According to DFT (r2SCAN), Zr2MoIn [P4/mmm] has a N_4d(EF) of Zr in states/(eV·Zr atom) of 0.49, a N_4d(EF) of Mo in states/(eV·Mo atom) of 0.70, a N_5s(EF) of In in states/(eV·In atom) of 0.009 and a N_5p(EF) of In in states/(eV·In atom) of 0.36. At the r2SCAN+rVV10 level, a-Ge24Se76 (remark: a learned potential made the glass) shows a mean Z*_Ge of 2.35 e and a mean Z*_Se of -0.74 e. According to DFT (r2SCAN), SrAu9Sn2 [R-3m] has a volume-normalised absorption cross-section of a small spherical particle in water over 400–700 nm of 19 μm²/μm³ and a volume-normalised absorption cross-section of a small spherical particle in water over 700–1350 nm of 4.4 μm²/μm³. At the DFT (r2SCAN) level, GeSi3O8 [P-4] shows an E_f of -2.68 eV per atom. According to r2SCAN+rVV10, CuAu-I InAlAs2 has an elastic tensor component C11 of 124 GPa, an elastic tensor component C12 of 29.6 GPa, an elastic tensor component C13 of 52.8 GPa, an elastic tensor component C33 of 98.4 GPa, an elastic tensor component C44 of 46.3 GPa and an elastic tensor component C66 of 23.8 GPa. According to r2SCAN+rVV10, Rb3Ca2US6 [C2/m] has a μ_0M_s of 0.035 T. According to DFT (r2SCAN), Ta2W2O11 [C2] has a powder SHG coefficient of 3.56 pm/V, a maximum second-order NLO coefficient d for co-polarized fundamental and SH waves of 6.02 pm/V and a Miller's delta of 0.174 pm/V. According to DFT (r2SCAN), ruthenium ditelluride [Pa-3] (at T = 300 K) has a heat-carrier mean free path (median) of 59 nm, a median group speed of heat-conducting phonon modes of 2.5 km/s and a median phonon scattering time for heat-carrying modes of 24 ps. According to HSE12s, Cd substituting for Ni in B20 NiSi [P213] (1 in 16) (remark: doubtful: the average over energy may be far from the value at the Fermi level itself, and can even change the other way) has a D(E) averaged from about 0.4 eV below to about 0.4 eV above EF of 0.295 states/eV per atom. At the DFT (r2SCAN) level, Co2NiIrAl4 [R-3m] shows a Fermi-level DOS including spin-orbit effects of 0.20 per eV per atom and a cohesive energy with SOC of 5.02 eV per atom. At the DFT (r2SCAN) level, Co5Ir [Cmmm] (remark: metallic, and in good metals electrons carry most of the heat) shows a B/G ratio of 2.09, a speed of longitudinal sound waves of 5.44 km/s, a transverse elastic wave velocity vt of 2.94 km/s, an average sound velocity of 3.28 km/s, a Debye characteristic temperature of 431 K and a minimum lattice thermal conductivity of 1.2 W/(m K). At the PBEsol+U level, Y2CuZnP2O2 [P-4m2] shows a D(E) averaged from about 0.2 eV below to about 0.2 eV above EF of 0.230 states/eV per atom. According to DFT (r2SCAN), Sr2Mg6Au3 [P-62m] has a theoretical energy gap of 0.00 eV. At the DFT (r2SCAN) level, Mn6Sc2S9 [P-31m] shows a mass per unit volume of 3.74 g/cc, an E_compound − E_competing phases of 50 meV atom⁻¹ and an E_coh of 4.57 eV per atom. According to DFT (r2SCAN), CrFe4Rh [F-43m] has a shear modulus of 90.3 GPa, a Young's modulus of 228 GPa, a Poisson's coefficient ν of 0.26, a mass per unit volume of 8.23 g/cc, a bulk modulus of 162 GPa and an AU of 0.41. At the DFT (r2SCAN) level, Ag7Hf6F31 [R-3] shows an elastic tensor component C15 of 1.7 GPa. According to DFT (r2SCAN), LiCuCdF6 [P-31c] has a separation of the two highest valence bands in the VBM spin channel of 0.00 eV. According to r2SCAN+rVV10 shifted to the HSE06 gap, Ag2GeSiTe4 [Fmm2] has a static refractive index n(0) of 3.56, a high-frequency relative permittivity of 12.7, a long-wavelength Δn of 1.412, a refractive-index anisotropy at 589 nm of 1.491 and an E_onset (direct absorption, α = 1/μm) of 1.28 eV. According to DFT (r2SCAN), Y2PtSi [P21/m] has a plasma frequency ωp of 2.26 eV, an RMS Fermi velocity of 4.20 ×10⁵ m/s, a ρ·λ of 43.4 ×10⁻¹⁶ Ω m², a minimum plasma frequency of 1.10 eV, a largest principal plasma frequency of 2.84 eV and a ρλ along the most favorable axis of 28.1 ×10⁻¹⁶ Ω m². At the r2SCAN+rVV10 level, K2Ba5Mg4Mn8As12 [I4/mmm] shows a cell volume per atom of 24.0 Å³/atom. According to DFT (r2SCAN), SrRuPdGe2 [I-4m2] has an ε1 at 633 nm of 2.5 and an imaginary dielectric function ε2(633 nm) of 15. At the r2SCAN+U level, LiCoBO3 [P-1] shows an E_f of -2.17 eV per atom. According to DFT (r2SCAN), Nb5Ni4P4 [I4/m] has an EFG Vzz (Ni) of -2.48 ×10²¹ V/m², a (Vxx − Vyy)/Vzz at the Ni site of 0.42, an unsigned quadrupole coupling constant (QCC) of Ni of 9.72 MHz, a highest NQR transition frequency for Ni of 5.00 MHz, an EFG Vzz (P) of -1.14 ×10²¹ V/m² and a (Vxx − Vyy)/Vzz at the P site of 0.95. At the DFT (r2SCAN) level, Sc6CoZn5 [Cmmm] shows a maximum integrated spin magnetization within an atomic sphere of 1.49 μ_B.